Simulation summary

| formula | space group | system | functional | remark | result |
|---|---|---|---|---|---|
| Sr2Zn4Ga3Sn | P-4m2 | - | r2SCAN meta-GGA | - | volume per atom 21 Å³ per atom |
| La2Ir3Ge5 | Ibam | - | r2SCAN meta-GGA | - | Re ε_r at 633 nm wavelength 6.4; imaginary permittivity ε″ at 633 nm 15 |
| orthorhombic MnNiSi | - | - | r2SCAN meta-GGA | - | average linear coefficient of thermal expansion (CTE) at 100 K 5.7 ×10⁻⁶ K⁻¹; average linear coefficient of thermal expansion (CTE) at 200 K 10.1 ×10⁻⁶ K⁻¹; average linear coefficient of thermal expansion (CTE) at 300 K 11.8 ×10⁻⁶ K⁻¹; average linear coefficient of thermal expansion (CTE) at 400 K 12.5 ×10⁻⁶ K⁻¹; average linear coefficient of thermal expansion (CTE) at 500 K 12.9 ×10⁻⁶ K⁻¹; average linear coefficient of thermal expansion (CTE) at 700 K 13.4 ×10⁻⁶ K⁻¹ |
| Ti2AlC(0001)/SrSi6N8(010) | - | - | r2SCAN+rVV10 | - | shortest film–substrate distance 2.07 Å; interface dipole 0.666 eV |
| Ca3ThZr2N6 | C2/m | - | r2SCAN meta-GGA | - | effective mass of electrons in the [101] direction 0.32 m_0; m_e* along b 0.35 m_0; m_e* (2° from [10−1]) 0.61 m_0 |
| AgIn5Te8 | P-42m | 600 K | r2SCAN+rVV10 | - | Λ_median of heat-carrying phonons 15 nm; median velocity of the phonons responsible for heat conduction 1.2 km/s; median heat-carrier lifetime 11 ps |
| VRhAs(100) surface | Pnma | terminated by V over Rh | r2SCAN meta-GGA | - | workfunction 3.9 eV |
| In2Se3-down on MgPSe3 | - | - | r2SCAN+rVV10 | - | interlayer binding energy 11.8 meV/Å²; interlayer spacing 3.61 Å; interface dipole 0.0291 eV |
| EuGa2(SeO3)4 | P2/m | - | r2SCAN meta-GGA | - | ΔE_f -1.5 eV atom⁻¹ |
| CaAg4O3 | P-1 | - | r2SCAN meta-GGA | - | volume per atom 17 Å³ per atom |
| Sr2LaZn6 | P6/mmm | - | r2SCAN meta-GGA | - | Sr 4d contribution to N(E_F) in states per eV per Sr atom 1.04; La 5d contribution to N(E_F) in states per eV per La atom 1.72; La 4f contribution to N(E_F) in states per eV per La atom 0.17; Zn 3d contribution to N(E_F) in states per eV per Zn atom 0.008 |
| monoclinic hafnium dioxide | - | N-Nb pair (N_O–Nb_Hf) | HSE06 hybrid DFT | N_O–Nb_Hf(+6) may not be converged | magnetic moment (q = +6) 0 μ_B |